Formula	Symmetry	Method	Remark	Result
CeHf2O6	Pca21	DFT (r2SCAN)	without LO-TO splitting	highest optical phonon frequency at Γ 779 cm⁻¹
Ba7Rh2O11	I4/mmm	DFT (r2SCAN)	-	volume 17.1 Å³/atom
Ge4Se3S	Pm	r2SCAN+rVV10	-	m*_DOS,e 0.77 m_e; electron effective mass in the lightest direction 0.13 m_e; maximum directional electron effective mass 1.01 m_e; CB to CB+1 separation ΔE at the CBM k-point 1.30 eV; DOS effective mass m_d* for holes 1.39 m_e; hole effective mass in the lightest direction 0.69 m_e
HgZnSe2	R3m	Stillinger-Weber (force field)	-	elastic constant C44 17.46 GPa; Poisson's ratio from the Hill-averaged bulk and shear moduli 0.331; aggregate compressional wave velocity V_P 3.572 km s⁻¹; v_t (polycrystal) 1.795 km s⁻¹; Debye temperature (elastic) 204.3 K
LiCo2Al4	P4/mmm	DFT (r2SCAN)	-	density 4.13 g/cm³; cohesive energy of the solid 3.90 eV atom⁻¹; DOS(E_F) 0.491 per eV per atom
CsNa2BP2	I4/mmm	derived from G0W0 with the Bethe-Salpeter equation (from r2SCAN)	-	calculated absolute offset of the optical energy gap from 3.1 eV 0.10 eV
RbZnPO4	P2_1	DD-r2SCANH with spin-orbit coupling	-	calculated electronic band gap 8.12 eV
YSI(001) surface	Pmmn	r2SCAN+rVV10	-	surface semilocal IP 6.58 eV; surface semilocal EA 3.85 eV